First-principles data

orthorhombic copper(II) dichromate in Cmcm / r2SCAN+U / unit cell volume 625.2 Å³ / number of atoms in the cell 40
Tl7S5 in C2/m / r2SCAN meta-GGA / unit cell volume (Z = 2) 708.0 Å³
orthorhombic Ru₃B₂ in Imma / MACE-MPA-0 (machine-learned potential) / unit cell volume 229.4 Å³ / number of atoms in the cell 20
delafossite LaCuO2 in R-3m / DFT (PBEsol) / unit cell volume (hexagonal axes) 212.3 Å³ / number of atoms in the cell 12
trigonal BaPdSbO₆ in P312 / HSE06 hybrid DFT / unit cell volume (9 atoms) 138.5 Å³
GaAl2BP4 in Pm / MACE-MPA-0 (machine-learned potential) / unit cell volume (Z = 2) 295.5 Å³ / volume per atom 18.47 Å³
rhombohedral KAsO₂NH in R3̄ / r2SCAN meta-GGA / unit cell volume (hexagonal axes) 1556 Å³ / number of atoms in the cell 108 / volume per atom 14.41 Å³
triclinic BaPd(IO₃)₄ in P1 / DFT (PBE) / unit cell volume 326.5 Å³ / number of formula units Z 1
orthorhombic CsMgAgSe₂ in Cmme / DFT-LDA / unit cell volume 552.2 Å³ / number of formula units Z 4
Cu3PS4 in P63mc / r2SCAN+rVV10 / unit cell volume 542.4 Å³ / number of formula units Z 4
zinc blende cadmium telluride in F4̄3m / r2SCAN meta-GGA / unit cell volume (8 atoms) 282.0 Å³ / volume per atom 35.25 Å³
triclinic Hg₂MnZnS₂Se₂ in P1 / MACE-MPA-0 (machine-learned potential) / unit cell volume (Z = 1) 205.2 Å³ / volume per atom 25.65 Å³
half-Heusler TiPdSn in F-43m / PET-MAD-S 1.6+D3(BJ) (machine-learned potential) / unit cell volume 231.6 Å³ / number of formula units Z 4
FePd in R-3m / MEAM (force field) / unit cell volume (hexagonal axes) 82.12 Å³ / number of atoms in the cell 6
orthorhombic Nb₃Al₄ in Immm / SevenNet-0 (machine-learned potential) (remark: doubtful: it relaxed to a cell whose proportions differ from the given one's by over 8%) / unit cell volume (Z = 2) 235.3 Å³
tetragonal holmium orthophosphate in I4₁/amd / r2SCAN+D4 / unit cell volume (Z = 4) 280.1 Å³
defect chalcopyrite zinc aluminum selenide / r2SCAN meta-GGA / unit cell volume (Z = 2) 338.8 Å³ / volume per atom 24.20 Å³
Sc2Zr2Ir3 in R-3m / r2SCAN meta-GGA / unit cell volume (hexagonal axes) 404.5 Å³ / number of formula units Z 3
triclinic Ge₂SnSi₃C₆ in P1 / DFT (PBEsol) / unit cell volume 144.8 Å³ / number of formula units Z 1
FrCu2F6 in I41/amd / r2SCAN meta-GGA / unit cell volume (36 atoms) 538.6 Å³ / volume per atom 14.96 Å³
In2Cu in C2/c / PET-OMAD-S (machine-learned potential) / unit cell volume 239.8 Å³ / number of atoms in the cell 12
trigonal Zr₂SnS₃Se₃ in P3m1 / rev-vdW-DF2 / unit cell volume (Z = 1) 215.1 Å³
Ga4Al4P7Sb in Pm / DFT (PBEsol) / unit cell volume 339.7 Å³ / number of atoms in the cell 16
Ti2RuNiAl2 in P-6m2 / DFT (PBEsol) / unit cell volume 84.34 Å³ / number of atoms in the cell 6
orthorhombic Zn₂AlSiPSe₄ in C222₁ / r2SCAN meta-GGA / unit cell volume 811.1 Å³ / number of atoms in the cell 36
rhombohedral PtPd₂Ge₄ in R3̄m / DFT (PBEsol) / unit cell volume (hexagonal axes, Z = 3) 362.4 Å³
rutile HfO2 in P42/mnm / PET-OMat-S (machine-learned potential) / unit cell volume 76.18 Å³ / number of atoms in the cell 6
SO3 in Pnma / DFT (PBEsol) (remark: doubtful) / unit cell volume 173.5 Å³ / number of formula units Z 4
tetragonal BaSc₂HfO₆ in P4/mmm / SevenNet-0 (machine-learned potential) / unit cell volume (10 atoms) 131.5 Å³ / volume per atom 13.15 Å³
rhombohedral Ca₅Ni₉ in R3m / r2SCAN meta-GGA / unit cell volume (hexagonal axes, 42 atoms) 674.9 Å³
monoclinic sodium plumbate in C2/m / DFT (PBE) / unit cell volume (Z = 4) 328.3 Å³
orthorhombic Li₂AcPO in Cmcm / r2SCAN meta-GGA / unit cell volume (20 atoms) 321.0 Å³ / volume per atom 16.05 Å³